Simulation summary

yttrium tantalate (YTaO4) [#14]; r2SCAN meta-GGA; square root of the 1D mean-square displacement of O at 0 K 5.5 pm; square root of the 1D mean-square displacement of O at room temperature 8.0 pm; square root of the 1D mean-square displacement of Y at 0 K 3.6 pm; square root of the 1D mean-square displacement of Y at room temperature 7.1 pm; square root of the 1D mean-square displacement of Ta at 0 K 2.7 pm; square root of the 1D mean-square displacement of Ta at room temperature 5.9 pm
Be2SnSiP4 [#82]; r2SCAN meta-GGA; square root of the 1D mean-square displacement of Be at 0 K 6.7 pm; square root of the 1D mean-square displacement of Be at room temperature 8.8 pm; square root of the 1D mean-square displacement of Si at 0 K 4.7 pm; square root of the 1D mean-square displacement of Si at room temperature 7.3 pm; square root of the 1D mean-square displacement of P at 0 K 4.7 pm; square root of the 1D mean-square displacement of P at room temperature 7.4 pm